Sr2CdAsSb (Cmc21) by HSE06 hybrid DFT => volume 31.6 Å³/atom